Simulation summary

crystal, symmetry, case, expt., functional, remark, formation energy per atom [eV per atom]
A15 Cr3Ru, -, -, -, GGA-PBEsol, -, 0.08
Fe4Pt3Ni, Pmmm, -, -, SCAN, -, -0.41
Fe5Sn7, I4mm, -, -, r²SCAN, -, 0.16
Zn2Pd3O8, R-3m, spin polarization neglected, -, r2SCAN+U, -, -0.85
Sr4Al5Zn, Amm2, -, -, GGA-PBEsol, doubtful: it relaxed to a cell whose proportions differ from the given one's by over 8%, -0.18
AgCuZrS3, Pnma, -, -, r²SCAN, -, -1.00
cesium hexafluoroiridate(IV), P-3m1, -, -, r²SCAN, -, -2.45
CoPd, Pmma, -, -, r²SCAN, -, 0.04
GeSi7C8, P-3m1, -, -, r²SCAN, -, -0.18
Gd2RuB6, Pbam, -, -, r²SCAN, -, -0.66
La2Ir4GaAs3, P-4m2, -, -, r²SCAN, -, -0.88
Sb2CrO2S3, I4/mmm, ferromagnetic order, -, HSE, doubtful: it includes the strain energy of another functional's geometry, -0.63
Pd9Bi2Te, P4/mmm, -, -, r²SCAN, -, -0.19
CuO, P21/c, -, "CuO (monoclinic, C2/c): formation enthalpy = -155.2 kJ/mol (298 K)", r2SCAN+U, -, -0.77
Hf2ZrMoC4, Pmmm, -, -, HSE, doubtful: it includes the strain energy of another functional's geometry, -0.73
RbPbVO5, C2/c, -, -, r²SCAN, -, -1.91